DFT results

formula; symmetry; functional; mean Bader charge on calcium atoms [e]; mean Bader charge on nickel atoms [e]; mean Bader charge on indium atoms [e]
Ca2In3Ni; Pmm2, No. 25; r2SCAN meta-GGA; 1.36; -0.78; -0.64